First-principles data

Formula  Space group  Theory  Formation enthalpy [eV per atom]
rhombohedral K1 Mg4 P3  R$\bar{3}$m, rhombohedral  PET-MAD-S 1.6 (machine-learned potential)  -0.8
hexagonal Ca4 Nb2 O9  P6$_3$/m, hexagonal  r²SCAN+D3(BJ)  -3.3